Simulation summary

crystal  space group  theory  result
BC9N2  Cm, monoclinic  r2SCAN+rVV10  unit-cell volume (Z = 4) 430.1 Å³
Dy2Pd2Si3  Cmcm, orthorhombic  r²SCAN  unit-cell volume (28 atoms) 501.8 Å³; volume per atom 17.92 Å³
Cd4HgSTe4  R3m  Stillinger-Weber (force field)  unit-cell volume (hexagonal axes, 30 atoms) 958.2 Å³
RuNiPt5Al  Pmm2, orthorhombic  GGA-PBEsol  unit-cell volume 112.9 Å³; number of formula units Z 1
Cd2SeTe  P-6m2, hexagonal  MACE-MPA-0 (machine-learned potential)  unit-cell volume 105.7 Å³; number of formula units Z 1
HfZrTi2V2Ru2  P-4m2, tetragonal  HSEsol  unit-cell volume (8 atoms) 129.1 Å³
CdHfRh4Zn2  P4/mmm, tetragonal  PET-MAD-S 1.6 (machine-learned potential)  unit-cell volume 118.7 Å³; number of atoms in the cell 8
HfPtNiCu  Pmmm  LDA  unit-cell volume (Z = 1) 54.79 Å³
W2GaC  P63/mmc, hexagonal  HSE  unit-cell volume (Z = 2) 105.4 Å³
Zr3Pt2NiGe3  Imm2, orthorhombic  r2SCAN+rVV10  unit-cell volume 332.9 Å³; number of formula units Z 2; volume per atom 18.50 Å³
AgHg2InSe3S  Cm, monoclinic  GGA-PBEsol  unit-cell volume 435.5 Å³; number of atoms in the cell 16
MgSc2SiO6  R-3  r²SCAN  unit-cell volume (hexagonal axes, 30 atoms) 295.1 Å³
Y6AgAu5  Cmmm, orthorhombic  r²SCAN  unit-cell volume (Z = 2) 555.4 Å³; volume per atom 23.14 Å³
LaCdGe  P-6m2, hexagonal  GGA-PBE  unit-cell volume 78.24 Å³; number of atoms in the cell 3; volume per atom 26.08 Å³
Y2Ti5AlSi2  I4/mmm  r²SCAN  unit-cell volume 381.6 Å³; number of formula units Z 2
Sn2TeO5  P-421c, tetragonal  HSE  unit-cell volume (Z = 8) 1167 Å³